First-principles data

Ag₂In₂Se₃S [C2, No. 5], holes / HSE06 with spin–orbit coupling / thermopower at 600 K for a doping level of 1e+18 cm⁻³ 594 uV/K / thermopower at 600 K for a doping level of 1e+19 cm⁻³ 399 uV/K / thermopower at 600 K for a doping level of 1e+20 cm⁻³ 226 uV/K / thermopower at 600 K for a doping level of 1e+21 cm⁻³ 103 uV/K
Zn₂GeSiP₄ [I4̄, No. 82], holes / r2SCAN with spin–orbit coupling / thermopower at 600 K for a doping level of 1e+18 cm⁻³ 632 uV/K / thermopower at 600 K for a doping level of 1e+19 cm⁻³ 435 uV/K / thermopower at 600 K for a doping level of 1e+20 cm⁻³ 247 uV/K / thermopower at 600 K for a doping level of 1e+21 cm⁻³ 93 uV/K
Cu(NH₃)₂Br [C2/c, No. 15], electrons / r2SCAN with spin–orbit coupling / thermopower at 600 K for a doping level of 1e+18 cm⁻³ -497 uV/K / thermopower at 600 K for a doping level of 1e+19 cm⁻³ -301 uV/K / thermopower at 600 K for a doping level of 1e+20 cm⁻³ -126 uV/K
GeTeSe [Immm, No. 71], electrons / r2SCAN with spin–orbit coupling (remark: The undoped crystal's own electrons and holes change the coefficient by 10 μV/K or more up to 10²¹ per cm³ at 300 K, up to 10²¹ at 600 K and up to 10²¹ at 900 K, and the second set's often at heavier doping and lower temperature too. Those values, of which some even have their sign reversed, hang on the overlap, and on giving electrons and holes the same relaxation time. r2SCAN can close a real gap) / thermopower at 600 K for a doping level of 1e+18 cm⁻³ 6 uV/K / thermopower at 600 K for a doping level of 1e+19 cm⁻³ 6 uV/K / thermopower at 600 K for a doping level of 1e+20 cm⁻³ 3 uV/K / thermopower at 600 K for a doping level of 1e+21 cm⁻³ -25 uV/K